Calculated properties

At the HSE06 level, Pd2CuSn (Pmmm) (at 4 GPa) (remark: doubtful: it includes the strain energy of another functional's geometry) shows a ΔH relative to P4/mmm of 41.16 meV/atom.